Calculated properties

r2SCAN meta-GGA run on Ba2Sr2Sn15 (space group R-3m, No. 166), Mössbauer hyperfine parameters of 119Sn finished: mean isomer shift against CaSnO3 or SnO2 = 2.59 mm/s
r2SCAN+rVV10 run on BaSn2Bi (space group Cm, No. 8), Mössbauer hyperfine parameters of 119Sn finished: mean isomer shift against CaSnO3 or SnO2 = 2.52 mm/s
r2SCAN meta-GGA run on Sc7Sn3C2 (space group Cmmm, No. 65), Mössbauer hyperfine parameters of 119Sn finished: mean isomer shift against CaSnO3 or SnO2 = 1.72 mm/s
r2SCAN+rVV10 run on CaPbSn2S4 (space group P2/m, No. 10), Mössbauer hyperfine parameters of 119Sn finished: mean isomer shift against CaSnO3 or SnO2 = 3.99 mm/s
r2SCAN meta-GGA run on YPtSn3 (space group I4mm, No. 107), Mössbauer hyperfine parameters of 119Sn finished: mean isomer shift against CaSnO3 or SnO2 = 2.05 mm/s
r2SCAN meta-GGA run on YPtSn2 (space group Cmcm, No. 63), Mössbauer hyperfine parameters of 119Sn finished: mean isomer shift against CaSnO3 or SnO2 = 1.67 mm/s